First-principles data

1. Rb<sub>2</sub>K<sub>7</sub>Cl<sub>9</sub> (Amm2): r2SCAN+rVV10 cell volume 1251 Å³, number of atoms in the cell 36
2. Mg<sub>2</sub>SnSiP<sub>4</sub> (Pm): r2SCANh cell volume 182.4 Å³, number of formula units Z 1
3. TiTaC<sub>2</sub> (Pmmn): PET-MAD-S 1.6 (machine-learned potential) cell volume 85.23 Å³, number of atoms in the cell 8
4. Cu<sub>3</sub>Sb (Fm-3m): MACE-MPA-0 (machine-learned potential) cell volume (Z = 4) 243.1 Å³
5. TaI2Br3 (C2/m): r2SCAN+rVV10 cell volume (24 atoms) 824.2 Å³
6. LiLa<sub>2</sub>CuO<sub>2</sub>S<sub>2</sub> (P-4m2): r2SCAN cell volume (8 atoms) 136.9 Å³
7. NaSbO3 (Pm-3m): LDA cell volume (Z = 1) 59.05 Å³
8. MgTi<sub>4</sub>C<sub>2</sub>S (P-6m2): r2SCAN cell volume 112.2 Å³, number of atoms in the cell 8
9. PbSi<sub>3</sub>C<sub>2</sub>Ge<sub>2</sub> (P3m1): rev-vdW-DF2 cell volume 134.1 Å³, number of atoms in the cell 8
10. Cu2SnSiO6 (Pmm2): PET-OMat-S (machine-learned potential) (remark: not the ground state) cell volume 134.7 Å³, number of formula units Z 1, volume per atom 13.47 Å³
11. Sr3Ru2O7 (I4/mmm): PBEsol cell volume (Z = 2) 309.1 Å³
12. Li<sub>2</sub>TlP (Fm-3m): MACE-MPA-0 (machine-learned potential) cell volume 290.4 Å³, number of formula units Z 4, volume per atom 18.15 Å³
13. MnPdGe (Ima2): r2SCAN cell volume (Z = 12) 553.3 Å³
14. GdCo2Ni2B4 (P42mc): r2SCAN cell volume (18 atoms) 176.0 Å³
15. La<sub>4</sub>CoSb<sub>2</sub> (Cmmm): r2SCAN cell volume 418.2 Å³, number of formula units Z 2
16. SrZnPd2Ga (I-4m2): PBEsol cell volume 196.1 Å³, number of atoms in the cell 10, volume per atom 19.61 Å³
17. ScSbSe<sub>2</sub>S (I4/m): r2SCAN+rVV10 cell volume (40 atoms) 1159 Å³, volume per atom 28.98 Å³
18. Eu(OH)I2 (P21/m): r2SCAN cell volume (10 atoms) 266.4 Å³
19. YFe<sub>2</sub>H<sub>5</sub> (P4/nmm): r2SCAN cell volume 135.7 Å³, number of atoms in the cell 16
20. beta-cristobalite SiO<sub>2</sub> (I-42d): PBE+D4 cell volume 165.2 Å³, number of atoms in the cell 12
21. MoCo<sub>7</sub> (P-6m2): PBEsol cell volume (8 atoms) 85.96 Å³
22. NiGe<sub>4</sub> (P-1): r2SCAN cell volume (Z = 16) 1516 Å³
23. Nb<sub>2</sub>TaMo (Fm-3m): BLYP cell volume (Z = 4) 290.1 Å³
24. YZrNi<sub>4</sub>Ga<sub>2</sub> (P-6m2): HSE06 cell volume (Z = 1) 122.1 Å³